r2SCAN run on anticotunnite lithium sulfide, anion: S, start: crystal (remark: the crystal is unstable) finished: energy of hydrolysis to H2S = -0.14 eV per H₂O